Crystal & Space group & System & Method & Remark & Result \\
\hline
GeBiSbTe4 & - & nanosheet, both in-plane lattice constants changed by +3.6% & r2SCAN & - & energy relative to the unstrained structure 18.23 meV per atom; avg. in-plane σ$_{2D}$ (tension > 0) 3.361 N/m \\
HfVO4 & - & (001) film, about 10 Å thick ({110} on the underlying tetragonal axes) & LDA & - & vacuum work function 7.24 eV \\
KThPt2Sb2 & P-3m1 & - & r2SCAN+rVV10 & - & volume-normalized absorption cross section of a small nanosphere in water (400–700 nm) 17 μm²/μm³; volume-normalized absorption cross section of a small nanosphere in water (700–1350 nm) 5.7 μm²/μm³ \\
CaYIn4 & Pmmm & - & r2SCAN & - & shear modulus μ 29.9 GPa; elastic modulus (E) 75.6 GPa; negative ratio of transverse to axial strain 0.26; mass density 6.29 g/cm3; bulk modulus (K) 52.2 GPa; elastic anisotropy (universal index) 0.43 \\
K3InCr2Cl9 & P-3m1 & - & r2SCAN+U+rVV10 & - & In 5s partial density of states at the Fermi level per eV per In atom 0.15; In 5p partial density of states at the Fermi level per eV per In atom 0.014; Cr 3d partial density of states at the Fermi level per eV per Cr atom 0.33; Cl 3p partial density of states at the Fermi level per eV per Cl atom 0.028 \\
RhNiCu$_{2}$Al$_{4}$ & Imm2 & - & optPBE-vdW & doubtful: it includes the strain energy of another functional's geometry & ΔE$_{f}$ -0.52 eV/atom \\
YZnPO & R-3m & antisite O on the P sublattice & DD-RSH-CAM & further charges may be stable & (+/-) transition level above the valence band 0.36 eV; (+/-) transition level below the conduction band 1.93 eV; (-/2-) double acceptor level above the valence band 2.03 eV; (-/2-) double acceptor level below the conduction band 0.25 eV; (2-/3-) triple acceptor level above the valence band 2.07 eV; (2-/3-) triple acceptor level below the conduction band 0.21 eV \\
Rb2NiAs2 & Cmcm & - & HSE06 & - & computed bandgap energy 1.56 eV \\
InGaSb$_{2}$(100) [zincblende (110)] on top of ZnSe(110) & - & - & r2SCAN+rVV10 & - & separation work 0.367 J/m2; minimum interfacial distance 2.58 Å; interfacial dipole -0.325 eV \\
chalcopyrite BeGeAs$_{2}$ & - & As-site vacancy, defect formation energy minimized over growth conditions & r2SCAN with HSE06 band edges & - & defect formation energy of the +1 charge state for E$_{F}$ at the valence band edge 2.08 eV; defect formation energy of the 0 charge state for E$_{F}$ at the valence band edge 2.20 eV; defect formation energy of the -1 charge state for E$_{F}$ at the valence band edge 2.78 eV \\
C$_{7}$H$_{6}$Cl$_{4}$N$_{2}$O$_{2}$ & Cc & - & r2SCAN+rVV10 & - & average volume of carbon atoms by Bader partitioning 8.4 Å^3; average volume of hydrogen atoms by Bader partitioning 4.2 Å^3; average volume of oxygen atoms by Bader partitioning 16.6 Å^3; average volume of nitrogen atoms by Bader partitioning 15.7 Å^3; average volume of chlorine atoms by Bader partitioning 29.1 Å^3 \\
Si$_{33.33}$O$_{66.67}$ glass & - & holes trapped by the film itself, mean of the individual site values & r2SCAN & the same calculation in HSE06 failed its lab check; a learned potential made the glass; only 1 of 6 sites gave a value & (+/0) donor level above the valence band -0.34 eV \\
Ba3Ti2MoO9 & C2/m & - & r2SCAN+U & - & elastic constant C$_{46}$ 3.7 GPa \\
TeO$_{3}$ (tellurium(VI) oxide) & C2/m & - & HSE06 & - & high-frequency dielectric constant 3.33; refractive index n 1.83; n$_{max}$ − n$_{min}$ 0.312; sub-bandgap reflectance 0.085; electronic polarisability 5.65 Å³ per formula unit \\
SrAg6Si2 & P4/mmm & on the lattice of CaAg6Si2 & PET-OMAD-S (machine-learned potential) & - & incompressibility 104 GPa \\
K$_{2}$TeBr$_{4}$ & I4/mmm & in the unit cell of K$_{2}$TeI$_{4}$ & HSE06 & - & computed direct band gap 2.820 eV \\